Calculated properties

compound & symmetry & theory & electron effective mass me* at 4° to [101] [m_0] & conduction-band effective mass along the [10−1] axis [m_0] & effective electron mass in the b direction [m_0] \\
\hline
HfGaBiO5 & No. 15 & r2SCAN meta-GGA & 0.57 & 1.9 & 2.0 \\